Calculated properties

- orthorhombic MgHf4TiNi6 (Imm2, No. 44): MACE-MPA-0 (machine-learned potential) conventional cell volume 374.6 Å³, number of atoms in the cell 24
- rhombohedral Li2Zn6Al15TaO32 (R-3m, No. 166): DFT (r2SCAN) unit cell volume (hexagonal axes) 1613 Å³, number of formula units Z 3
- orthorhombic CoVTe4 (Pmn21, No. 31): r²SCAN+rVV10 unit cell volume (24 atoms) 586.8 Å³
- monoclinic Cu3RuO4 (C2/m, No. 12): DFT (r2SCAN) conventional cell volume 188.6 Å³, number of atoms in the cell 16
- monoclinic Mn3Co2IrSi6 (C2/m, No. 12): BEEF-vdW volume of the unit cell 269.7 Å³, number of formula units Z 2
- tetragonal Hf2Ir2Zn (P4/mbm, No. 127): DFT (r2SCAN) unit cell volume (Z = 2) 179.3 Å³
- monoclinic FeRh5 (P2/m, No. 10): DFT (r2SCAN) volume of the unit cell (Z = 1) 81.32 Å³, volume per atom 13.55 Å³
- cubic SrNbS3 (Pm-3m, No. 221): rMS-RPBEl unit-cell volume (5 atoms) 115.0 Å³
- tetragonal Cs2PaIBr5 (I4mm, No. 107): r²SCAN+rVV10 unit cell volume (Z = 2) 704.5 Å³, volume per atom 39.14 Å³
- trigonal Au5Sb7 (P-3m1, No. 164): DFT (r2SCAN) unit cell volume (Z = 1) 298.0 Å³
- orthorhombic Li2Dy3Ga9 (Immm, No. 71): DFT (r2SCAN) volume of the conventional unit cell 509.3 Å³, number of atoms in the cell 28
- Sn2GeSeTe2 (P3m1): DFT (PBE) cell volume 178.2 Å³, number of atoms in the cell 6
- monoclinic Mg2SiGeO6 (Cm, No. 8): DFT (PBEsol) unit cell volume 209.6 Å³, number of atoms in the cell 20
- rhombohedral ScY2GaN4 (R-3m, No. 166): SevenNet-l3i5 (machine-learned potential) volume of the unit cell (hexagonal axes, 24 atoms) 304.9 Å³
- trigonal RbNaNpF6 (P-31c, No. 163): r²SCAN+U volume of the unit cell 367.4 Å³, number of atoms in the cell 18, volume per atom 20.41 Å³
- monoclinic K3MoN3 (C2/m, No. 12): DFT (PBE) volume of the unit cell 580.2 Å³, number of atoms in the cell 28
- rhombohedral Cs3RhF6 (R-3, No. 148): DFT (r2SCAN) conventional cell volume (hexagonal axes, Z = 3) 639.7 Å³
- orthorhombic CdSn3O4 (Pmm2, No. 25): r²SCAN+D3(BJ) unit cell volume 134.3 Å³, number of formula units Z 1
- hexagonal SnSiCo6Ge4 (P6/mmm, No. 191): PET-OMat-S (machine-learned potential) unit cell volume 170.3 Å³, number of atoms in the cell 12
- hexagonal InCu (P63/mmc, No. 194): DFT (PBEsol) cell volume 73.00 Å³, number of atoms in the cell 4
- monoclinic KNaZnS2 (C2/c, No. 15): hybrid DFT (HSE06) unit cell volume 498.5 Å³, number of formula units Z 4
- tetragonal MoCrPt14 (P4/mmm, No. 123): DFT (r2SCAN) cell volume 242.2 Å³, number of atoms in the cell 16, volume per atom 15.14 Å³
- monoclinic Sr4Te2Br3Cl (Cm, No. 8): PET-OMat-S+D3(BJ) (machine-learned potential) volume of the unit cell 680.9 Å³, number of atoms in the cell 20, volume per atom 34.04 Å³
- tetragonal TiPt4Al3 (I4/mmm, No. 139): N12 unit cell volume 234.0 Å³, number of atoms in the cell 16, volume per atom 14.63 Å³
- TlVCl3 (Pm-3m): hybrid DFT (HSE06) unit-cell volume (5 atoms) 124.2 Å³
- orthorhombic TiPt5Cu4 (Cmmm, No. 65): DFT (r2SCAN) unit-cell volume (20 atoms) 274.0 Å³
- rhombohedral Sc2InS (R-3m, No. 166): MACE-MPA-0 (machine-learned potential) unit-cell volume (hexagonal axes) 252.9 Å³, number of formula units Z 3
- monoclinic C16H16Se2 (P21/c, No. 14): r²SCAN+rVV10 volume of the unit cell 635.8 Å³, number of atoms in the cell 68
- tetragonal TiPtAu (I4mm, No. 107): DFT (r2SCAN) cell volume V (Z = 2) 96.83 Å³, volume per atom 16.14 Å³
- tetragonal Be2GeSiAs4 (I-4, No. 82): DFT (r2SCAN) volume of the conventional unit cell 310.2 Å³, number of formula units Z 2
- monoclinic Sr3Ce2NpN6 (C2/m, No. 12): DFT (r2SCAN) cell volume (Z = 2) 408.7 Å³, volume per atom 17.03 Å³
- Pt (Im-3m): EAM (force field) unit cell volume (2 atoms) 30.05 Å³, volume per atom 15.03 Å³